CrI3 (space group R-3) / r2SCAN+U+rVV10 / vibrational free energy F$_{vib}$ at T = 50 K 21 meV/atom / vibrational free energy F$_{vib}$ at T = 100 K 13 meV/atom / vibrational free energy F$_{vib}$ at T = 200 K -15 meV/atom / vibrational free energy F$_{vib}$ at T = 298 K -55 meV/atom / vibrational free energy F$_{vib}$ at T = 600 K -222 meV/atom / vibrational free energy F$_{vib}$ at T = 1000 K -502 meV/atom
La4Y5 (space group I4/mmm) / DFT-r2SCAN / ρλ product along the least favorable axis 36.8 ×10⁻¹⁶ Ω m² / transport spin polarization 11 %
Y$_{5}$In$_{2}$Bi$_{2}$ (space group Cmce, #64), Si at infinite dilution / r2SCAN+rVV10 (remark: it replaces In) / solution energy referenced to the solute chemical potential at saturation 0.25 eV / volume difference relative to the pure host -10.8 Å³ per solute atom
In2AlAsSe3 (space group Cm) / r2SCAN + SOC (remark: The undoped crystal's own electrons and holes change the coefficient by 10 μV/K or more up to 10¹⁸ per cm³ at 900 K, and the second set's often at heavier doping and lower temperature too. Those values hang on the gap, and on giving electrons and holes the same relaxation time. r2SCAN usually makes a gap too narrow. HSE06 gives these bands a gap of 1.36 eV) / undoped thermopower at 600 K with ∇T along the direction of best electrical conduction -268 μV K⁻¹ / undoped thermopower at 900 K with ∇T along the direction of best electrical conduction -172 μV K⁻¹ / 600 K undoped thermopower along the axis of second-highest σ -726 μV K⁻¹ / 900 K undoped thermopower along the axis of second-highest σ -515 μV K⁻¹ / thermoelectric power of the undoped crystal along its least conducting principal axis at 600 K -768 μV K⁻¹ / thermoelectric power of the undoped crystal along its least conducting principal axis at 900 K -524 μV K⁻¹
CaMg$_{5}$Cl$_{12}$ (space group C2/m, #12) / r2SCAN+rVV10 / ΔH$_{f}$ -2.31 eV atom⁻¹
LaAlN$_{2}$ (space group P3$_{1}$21, #152) / DFT-r2SCAN / ΔH$_{f}$ -1.59 eV atom⁻¹
Pb$_{3}$MgZnTe$_{5}$ (space group R3m, #160) / DFT-HSE06 / ΔH$_{f}$ -0.50 eV atom⁻¹
CaPt$_{2}$InSi (space group P4/nmm, #129) / DFT-r2SCAN / interband contribution to ε$_{2}$ at 3 eV 7.0 / interband contribution to ε$_{2}$ at 5 eV 6.1
MgRh$_{2}$Ga$_{2}$ (space group P4/mbm, #127) / DFT-r2SCAN / shortest Rh–Ga distance 2.52 Å / shortest Mg–Rh distance 2.72 Å
Hg2CdSeS2 (space group Cmc21) / r2SCAN+rVV10 shifted to the HSE06 gap / zero-frequency electronic refractive index 2.78 / ion-clamped dielectric constant 7.70 / refractive index at 589 nm 2.73 / zero-frequency electronic birefringence Δn(0) 0.012 / Δn(589 nm) 0.022 / absorption threshold for vertical transitions at α = 1 μm⁻¹ 0.87 eV
strontium manganite (SrMnO$_{3}$) (space group Pm-3m, #221) / r2SCAN+U / electron effective mass for density of states calculations 3.5 m0 / effective density of states in the conduction band at 300 K 1.6e+20 cm⁻³ / energy separation to the next conduction band of the same spin 0.00 eV / effective mass (holes) 1.8 m0 / density of states effective mass of holes 5.1 m0 / 300 K effective density of valence-band states N$_{V}$ 2.9e+20 cm⁻³
AgRuF$_{6}$ (space group R-3, #148) / DFT-r2SCAN / ΔH$_{f}$ -1.85 eV atom⁻¹